Simulation summary

| Crystal | Symmetry | System | Theory | Energy gap Eg of the r²SCAN calculation used as input to G₀W₀ [eV] |
|---|---|---|---|---|
| tetragonal CsNiO2 | I-42d, No. 122 | start: r²SCAN | DFT (r2SCAN) | 1.08 |
| orthorhombic ZnNiMnO4 | Imma, No. 74 | start: r²SCAN | DFT (r2SCAN) | 0.35 |